| compound | symmetry | functional | result |
|---|---|---|---|
| KYO2 | R-3m | LDA | calculated E_gap 3.91 eV |
| Bi4Na11 | Pm-3m | r2SCAN | crystal density 4.14 g/cc; E_coh 1.86 eV per atom; D(E_F) 0.55 per eV per atom |